Task: estimate the DFT-r2SCAN result for TiTa2Ru3 (P4/mmm).
Answer: cell volume V 91.54 Å³ and number of formula units Z 1

Task: estimate the r2SCAN+rVV10 result for Sr2TiSnO6 (I4/m).
Answer: cell volume V 249.4 Å³ and number of atoms in the cell 20

Q: What does DFT-r2SCAN give for Nb2S (P4/nmm)?
A: The volume of the conventional unit cell is 105.9 Å³ and the number of formula units Z is 2.

Q: What does DFT-r2SCAN give for PrZn3P3 (P63/mmc)?
A: The unit-cell volume (Z = 2) is 283.1 Å³ and the volume per atom is 20.22 Å³.

Task: estimate the SOGGA result for MgCd2CuO4 (Cmmm).
Answer: volume of the conventional unit cell 187.5 Å³, number of formula units Z 2 and volume per atom 11.72 Å³

Q: What does RPBE give for orthorhombic silicon disulfide (remark: it relaxed far from the starting structure)?
A: The unit-cell volume (Z = 4) is 483.1 Å³.

Task: estimate the DFT-PBEsol result for SrNbO3 (Cmcm).
Answer: volume of the conventional unit cell (20 atoms) 251.1 Å³

Q: What does DFT-PBEsol give for Sr2TiRuO6 (P4/mmm)?
A: The cell volume V (10 atoms) is 117.8 Å³.

Q: What does PET-OMat-S (machine-learned potential) give for LuSc2S3 (P-3m1)?
A: The volume of the conventional unit cell (Z = 1) is 110.4 Å³ and the volume per atom is 18.40 Å³.

Task: estimate the DFT-PBEsol result for BiPO4 (I41/amd).
Answer: unit cell volume 313.2 Å³ and number of atoms in the cell 24

Q: What does PET-OMAD-S (machine-learned potential) give for TiTaMoRh (F-43m)?
A: The unit cell volume (16 atoms) is 245.7 Å³.

Q: What does DFT-r2SCAN give for Ba2Li3Ge (R-3m) (remark: doubtful: it relaxed to a cell whose proportions differ from the given one's by over 8%)?
A: The cell volume (hexagonal axes, 18 atoms) is 537.1 Å³.

Task: estimate the DFT-HSE06 result for Ga4NPAs2 (P-4m2).
Answer: unit cell volume (8 atoms) 151.0 Å³

Q: What does SevenNet-0 (machine-learned potential) give for TaO2 (tantalum dioxide) (I41/a)?
A: The unit cell volume (48 atoms) is 572.1 Å³ and the volume per atom is 11.92 Å³.

Task: estimate the DFT-PBEsol result for Ba2Mg4PdPt (Pm).
Answer: unit cell volume 621.7 Å³ and number of atoms in the cell 24

Task: estimate the DFT-PBEsol result for Sc2InAl3Sb6 (Pm).
Answer: unit cell volume 297.3 Å³ and number of atoms in the cell 12

Task: estimate the rVV10 result for scheelite-type BaMoO4 (I41/a).
Answer: unit cell volume (Z = 4) 406.1 Å³ and volume per atom 16.92 Å³

Q: What does PET-OMAD-S (machine-learned potential) give for CdZnTe2 (P4/mmm)?
A: The cell volume V is 100.0 Å³ and the number of formula units Z is 1.

Task: estimate the revTPSS result for nickeline (NiAs) (P63/mmc).
Answer: unit cell volume (Z = 2) 55.35 Å³

Q: What does DFT-r2SCAN give for CaV2O6 (calcium metavanadate) (C2/m)?
A: The unit cell volume is 255.1 Å³, the number of atoms in the cell is 18 and the volume per atom is 14.17 Å³.

Q: What does DFT-PBEsol give for LaGaO3 (lanthanum gallate) (Imma)?
A: The volume of the unit cell (Z = 4) is 234.4 Å³.

Task: estimate the DFT-r2SCAN result for Cu2HfIn (P63/mmc).
Answer: unit cell volume (Z = 2) 131.2 Å³

Task: estimate the MACE-MPA-0 (machine-learned potential) result for LaYRu4P4 (C2/m).
Answer: unit cell volume 329.4 Å³ and number of atoms in the cell 20

Task: estimate the r2SCAN0 result for PdSe (palladium(II) selenide) (P42/mbc).
Answer: volume of the unit cell 946.6 Å³, number of atoms in the cell 48 and volume per atom 19.72 Å³

Task: estimate the r2SCAN+D3(BJ)+SOC result for Cs2NaWF6 (Fm-3m).
Answer: cell volume V 676.1 Å³, number of atoms in the cell 40 and volume per atom 16.90 Å³

Task: estimate the DFT-PBEsol result for SnSiO4 (Pmmm).
Answer: unit cell volume 121.5 Å³ and number of atoms in the cell 12

Q: What does r2SCAN+U+rVV10 give for LiMnIn2Br5 (Cmc21)?
A: The volume of the conventional unit cell (Z = 4) is 1032 Å³.

Q: What does DFT-r2SCAN give for SiBAs (Imm2)?
A: The volume of the conventional unit cell is 187.8 Å³ and the number of atoms in the cell is 12.

Task: estimate the DFT-HSE06 result for Ba2MgS2Br2 (I4/mmm).
Answer: cell volume 410.3 Å³ and number of formula units Z 2

Q: What does PBE+D3(BJ) give for TaS2 (tantalum(IV) sulfide) (R-3m)?
A: The volume of the conventional unit cell (hexagonal axes, Z = 3) is 171.0 Å³ and the volume per atom is 19.00 Å³.

Q: What does DFT-r2SCAN give for Ca4Hg3Sb (I4/mmm)?
A: The unit cell volume (16 atoms) is 434.4 Å³.

Task: estimate the DFT-r2SCAN result for MoIr (Pm-3m).
Answer: cell volume V (2 atoms) 30.64 Å³